We ran r2SCAN with hybrid band edges on the Ti0.6La0.4O1.8/4H-SiC interface (remark: a learned potential made the glass) and found that its hole barrier is 2.109 eV.

When YCuTe2 (space group #156) is calculated with r2SCAN+rVV10 and r2SCAN, the largest longitudinal e is 0.30 C/m², the largest longitudinal d is 3.9 pC/N, the largest shear d is 8.0 pC/N, the size of hydrostatic d is 2.8 pC/N, the largest longitudinal g is 28.0 mV m/N and the largest thickness coupling k2 is 0.7 %.

When SrHgOSe (space group #186) is calculated with DFT (r2SCAN), the volume is 23.5 Å³ per atom.

We ran DFT (r2SCAN) on Be3Ir in contact with ZrO2 (remark: a learned potential made the glass; this method failed a lab check: effective work function on HfO₂) and found that its effective work function is 3.751 eV.

When Rb2Au2TiS4 (space group #132) is calculated with r2SCAN+rVV10, the energy above hull is 44 meV/atom, the cohesive energy is 4.00 eV/atom, the density is 5.48 g/cm³ and the formation energy with spin-orbit coupling is -1.052 eV/atom.

When RbLaO2(0001)/WSe2(0001) is calculated with r2SCAN+rVV10 with HSE06 band edges, the valence offset (film less substrate) is 0.426 eV and the conduction offset (film less substrate) is 3.76 eV.

When FeIr3 (space group #65) is calculated with DFT (r2SCAN), the states at Fermi level with spin-orbit coupling is 0.81 per eV per atom and the cohesive energy with spin-orbit coupling is 6.05 eV/atom.

We ran DFT (r2SCAN) on the (101) surface plane of BeZnGe2As4 (space group #121) (top layer half a plane of As, then Ge) and found that its work function is 4.37 eV.